HISS+SOC gives rhombohedral La2Rh3Au in #166 a cell volume (hexagonal axes, Z = 3) of 345.4 Å³.
r²SCAN predicts that tetragonal LiGaAl2 in #123 has a unit cell volume of 62.92 Å³ and a number of atoms in the cell of 4.
r2SCAN+rVV10 gives KNaCu6S4 in Cm a cell volume of 402.0 Å³ and a number of formula units Z of 2.
r2SCAN+rVV10 predicts that wurtzite MgSe in P63mc has a cell volume V (4 atoms) of 104.2 Å³.